Simulation summary

When NbN2 (niobium dinitride) [Immm] is calculated with r²SCAN, the density is 5.20 g/cm³, the energy above competing phases is 273 meV/atom, the cohesive energy is 6.02 eV/atom and the states at Fermi level is 0.04 per eV per atom.